Computed values

HISS run on Ba3In2As3P [C2, No. 5] finished: calculated smallest direct gap = 1.777 eV
DSH run on Cs2H2S [I4/mmm, No. 139], with the lattice vectors of Rb2H2S finished: calculated smallest direct gap = 4.905 eV
AM05 run on ordered Mg0.5Zn0.5S [Pna2_1, No. 33], ε_biax = -0.5% in the (001) plane finished: calculated smallest direct gap = 2.873 eV
DD-r2SCANH run on MgCN2 [P6_3/mmc, No. 194] finished: calculated smallest direct gap = 6.967 eV
r2SCAN0 run on AgBr3 [R-3m] finished: calculated smallest direct gap = 2.342 eV
DFT (LDA) run on CH4N2Se [Pmc2_1, No. 26], +5.4% shear deformation between [100] and [001] finished: calculated smallest direct gap = 2.643 eV
HLE16 run on Pb2Hg3Te5 [I-4m2, No. 119] finished: calculated smallest direct gap = 0.905 eV
DD-r2SCANH run on CdZnS2 [R3m] finished: calculated smallest direct gap = 2.918 eV
r2SCAN0+SOC run on RbCdSbBr3Cl3 [P1, No. 1] finished: calculated smallest direct gap = 4.550 eV
HSE06+D3 run on C4H8N2O4 [C2/m] finished: calculated smallest direct gap = 4.583 eV
DD-PBE0+SOC run on Mg2GeO4 [Cmc2_1, No. 36] finished: calculated smallest direct gap = 6.607 eV; vs lab value: Mg2GeO4 (spinel, Fd-3m): optical gap = 5.1 eV (film, spectroscopic ellipsometry)
HSEsol run on ordered In0.8Al0.2P0.2As0.8 [Imm2, No. 44], +2% strain applied along the [100] axis finished: calculated smallest direct gap = 0.934 eV, energy relative to the unstrained cell = 2.928 meV/atom, uniaxial stress, positive in tension = 1.791 GPa